Mg12InSn3 (space group P4/mmm) was studied in DFT-r2SCAN, where its cell volume V equals 354.1 Å³ and its number of formula units Z equals 1.

BiUSe (space group P4/nmm) was studied in DFT-r2SCAN, where its conventional cell volume equals 169.2 Å³, its number of atoms in the cell equals 6 and its volume per atom equals 28.20 Å³.

In7P2As5 (space group R3m) was studied in PET-OMAD-S (machine-learned potential), where its cell volume (hexagonal axes) equals 1151 Å³ and its number of atoms in the cell equals 42.

BeMg2ZnS4 (space group C2) was studied in DFT-PBEsol (remark: doubtful: it relaxed to a cell whose proportions differ from the given one's by over 8%), where its unit-cell volume (Z = 2) equals 309.4 Å³.

Lu3InC (space group Pm-3m) was studied in DFT-r2SCAN, where its unit cell volume (5 atoms) equals 107.5 Å³.

Within PET-OMAD-S (machine-learned potential), BAl2P2As (space group I-4m2) is found to have a volume of the unit cell of 214.7 Å³, a number of formula units Z of 2 and a volume per atom of 17.89 Å³.

Within DFT-HSE06, Ti2NiLi5 (space group I4/mmm) is found to have a unit cell volume (16 atoms) of 244.2 Å³ and a volume per atom of 15.26 Å³.

grattarolaite (Fe3PO7) was studied in DFT-PBEsol (remark: not the ground state), where its volume of the unit cell (hexagonal axes, Z = 3) equals 388.1 Å³ and its volume per atom equals 11.76 Å³.

ordered Ta0.75Nb0.25Ge (space group Pmmm) was studied in DFT-PBEsol, where its cell volume V equals 143.3 Å³ and its number of atoms in the cell equals 8.

Within r2SCAN+U, MgZnFe4O8 (space group R3m) is found to have a volume of the unit cell (hexagonal axes) of 446.5 Å³ and a number of formula units Z of 3.

rock-salt VC (space group Fm-3m) was studied in DFT-PBE, where its conventional cell volume (Z = 4) equals 71.72 Å³.

Within r2SCAN+rVV10, Nb2WMoCo8 (space group P3m1) (remark: doubtful: a missing or small moment may come from starting with too little spin, or none) is found to have a unit cell volume of 143.5 Å³ and a number of formula units Z of 1.

Within DFT-PBEsol, WPt3 (space group Pm-3m) is found to have a unit-cell volume of 60.37 Å³ and a number of atoms in the cell of 4.

SrSnSeO6 (space group P312) was studied in PBEsol+D3(BJ), where its unit-cell volume equals 123.4 Å³ and its number of atoms in the cell equals 9.

Within DFT-PBE, LaTiO3 (space group P-3m1) is found to have a volume of the unit cell (Z = 2) of 133.7 Å³.

Co3PtCu5 (space group Fmm2) was studied in MACE-MPA-0 (machine-learned potential), where its volume of the conventional unit cell equals 435.2 Å³, its number of atoms in the cell equals 36 and its volume per atom equals 12.09 Å³.

Within MACE-MPA-0 (machine-learned potential), In2Ga2AlN5 (space group Imm2) is found to have a volume of the unit cell of 259.2 Å³ and a number of formula units Z of 2.

Within DFT-HSE06, Y2S3 (space group P-3m1) is found to have a volume of the conventional unit cell (Z = 1) of 116.7 Å³.

Within DFT-r2SCAN, SrMg2P2 (space group P-3m1) is found to have a cell volume V (Z = 1) of 115.9 Å³.

LuFe4As2 (space group P42/mnm) was studied in DFT-r2SCAN, where its cell volume (14 atoms) equals 207.9 Å³.

Al4NP2As (space group Pm) was studied in GFN1-xTB (tight binding), where its cell volume equals 152.2 Å³ and its number of atoms in the cell equals 8.

WInOBr4 (space group C2/m) was studied in rev-vdW-DF2, where its unit cell volume (14 atoms) equals 361.5 Å³.

ScInY2N4 (space group C2/m) was studied in AM05, where its volume of the unit cell equals 209.2 Å³ and its number of formula units Z equals 2.

Within rVV10, SnPt2S2Se4 (space group Cm) is found to have a conventional cell volume of 406.7 Å³ and a number of formula units Z of 2.